Mn4RhS8 [R3m] (temperature: 300) was studied in r2SCAN meta-GGA (remark: without scattering by electrons or spins; metallic, and in good metals electrons carry most of the heat; the lattice part leaves out scattering by electrons, so may be too high), where its lattice contribution to the thermal conductivity at 300 K, maximized over direction (Boltzmann equation, r2SCAN functional) equals 5.52 W m-1 K-1, its directionally averaged lattice thermal conductivity κl at 300 K for a monoisotopic composition (Peierls–Boltzmann equation, r2SCAN) equals 4.83 W m-1 K-1, its lattice thermal conductivity along the a axis at 300 K from the Boltzmann transport equation with r2SCAN equals 4.46 W m-1 K-1, its lattice contribution to the thermal conductivity along b at 300 K (Boltzmann transport, r2SCAN meta-GGA) equals 4.46 W m-1 K-1 and its lattice contribution to the c-axis thermal conductivity at 300 K from Boltzmann transport theory at the r2SCAN level equals 5.52 W m-1 K-1.
Within r2SCAN meta-GGA, ordered HgSe0.25S0.75 [P-43m] is found to have a heat of formation of -0.22 eV/atom.
Within r2SCAN+rVV10 shifted to the HSE06 gap, C4H12O3P2 [C2/c] is found to have a n∞ of 1.58, an optical permittivity ε_opt of 2.49, an index of refraction n for 589 nm light of 1.59, a zero-frequency electronic birefringence Δn(0) of 0.016, a birefringence at 589 nm of 0.017 and an Abbe value of 68.
Within HSE06 hybrid DFT, C12A7 [I-4] is found to have a length of lattice vector a of 12.010 Å and a c of 11.910 Å.
Within HSE06 + spin-orbit coupling, Ba4Sn2O [P21/m] is found to have a thermopower S (undoped, T = 300 K) of -16 μV K⁻¹, a thermopower S (undoped, T = 600 K) of -24 μV K⁻¹ and a thermopower S (undoped, T = 900 K) of -23 μV K⁻¹.
Within r2SCAN meta-GGA, Hf3ZrN [Cm] is found to have a net transport spin polarization along the majority-spin direction of 0.00 %, a smallest unscreened plasma frequency for any polarisation direction of 1.03 eV, a ħω_p (largest principal component) of 1.94 eV, a ρλ product of 62.4 10⁻¹⁶ Ω m², a resistivity–mean free path product along the most favorable axis of 37.9 10⁻¹⁶ Ω m² and a resistivity times electron mean free path along the axis where the product is largest of 110.3 10⁻¹⁶ Ω m².
potassium thioarsenite [P213] was studied in HSE06 hybrid DFT, where its calculated VBM–CBM gap equals 3.59 eV.
amorphous Ge–Te–Se (35 at.% Ge, 36 at.% Te and 29 at.% Se) was studied in r2SCAN+rVV10 (remark: a learned potential made the glass), where its material density equals 4.929 g cm⁻³, its Young's modulus equals 20.882 GPa, its CN_avg equals 2.693, its avg. bond length equals 2.536 Å and its energy of formation ΔEf equals -0.057 eV/atom.